When monoclinic ScHO (No. 14) is calculated with r2SCAN+rVV10, the unit cell volume (Z = 4) is 131.9 Å³.
When rhombohedral Li2Ag2Sn (No. 166) is calculated with r²SCAN, the volume of the unit cell (hexagonal axes) is 264.8 Å³, the number of atoms in the cell is 15 and the volume per atom is 17.65 Å³.
We ran r2SCAN+rVV10 on monoclinic Ba4SnSiS8 (No. 6) and found that its unit cell volume is 391.7 Å³ and its number of atoms in the cell is 14.
We ran r²SCAN on monoclinic Hf3Zr2Si4 (No. 14) and found that its volume of the unit cell is 323.5 Å³, its number of atoms in the cell is 18 and its volume per atom is 17.97 Å³.
We ran PBEsol on tetragonal In2AlS4 (No. 82) and found that its cell volume (14 atoms) is 350.8 Å³.
When orthorhombic Ca2IrPtN2 (No. 47) is calculated with LDA, the cell volume V (Z = 1) is 94.65 Å³.
When CsRbAu2 (Amm2) is calculated with r²SCAN, the cell volume (8 atoms) is 305.4 Å³.
We ran r²SCAN on monoclinic Ni2SbP3 (No. 7) and found that its unit cell volume is 204.5 Å³, its number of formula units Z is 2 and its volume per atom is 17.04 Å³.
We ran r²SCAN on hexagonal SrGa2As2 (No. 194) and found that its unit-cell volume (10 atoms) is 244.1 Å³ and its volume per atom is 24.41 Å³.
We ran r2SCAN+rVV10 on trigonal GeSn2SSe2 (No. 156) and found that its unit cell volume is 149.5 Å³ and its number of atoms in the cell is 6.
We ran r2SCAN+rVV10 on trigonal Hf9Ge5Te7 (No. 156) and found that its unit cell volume (21 atoms) is 513.0 Å³ and its volume per atom is 24.43 Å³.
We ran r2SCANh on monoclinic GaAl3P3Sb (No. 8) and found that its unit-cell volume (16 atoms) is 357.8 Å³.
When tetragonal TaW5Ti2 (No. 139) is calculated with EAM (force field), the unit cell volume is 263.4 Å³ and the number of atoms in the cell is 16.
We ran r²SCAN on monoclinic Na2MnSc2S6 (No. 12) and found that its cell volume V is 457.6 Å³ and its number of atoms in the cell is 22.
When Hf6O12(O2) (P-1) is calculated with r2SCAN+rVV10, the conventional cell volume is 956.0 Å³ and the number of atoms in the cell is 80.
We ran r²SCAN on rhombohedral DyAl3Ge3 (No. 146) and found that its conventional cell volume (hexagonal axes) is 955.9 Å³ and its number of atoms in the cell is 42.
We ran r²SCAN on monoclinic rubidium ditungstate (No. 15) and found that its cell volume (44 atoms) is 865.0 Å³ and its volume per atom is 19.66 Å³.
When orthorhombic Ga4PAsSb2 (No. 40) is calculated with LDA, the volume of the conventional unit cell is 771.9 Å³ and the number of formula units Z is 4.
We ran HSE06 on tetragonal Ag2MnSiS4 (No. 121) and found that its unit cell volume (16 atoms) is 348.4 Å³.
When rhombohedral Ca4Ga2Al (No. 166) is calculated with PBEsol, the cell volume (hexagonal axes, Z = 3) is 564.2 Å³ and the volume per atom is 26.87 Å³.
We ran PBEsol on GdPtSi (I41md) and found that its volume of the unit cell (Z = 4) is 239.3 Å³ and its volume per atom is 19.94 Å³.
We ran PBEsol on CsCl-type iron rhodium and found that its cell volume V (2 atoms) is 26.08 Å³.
We ran r²SCAN on orthorhombic VCr3 (No. 71) and found that its unit-cell volume is 93.75 Å³ and its number of atoms in the cell is 8.
When tetragonal CaAlIn5 (No. 123) is calculated with PBEsol, the volume of the unit cell (Z = 1) is 174.3 Å³.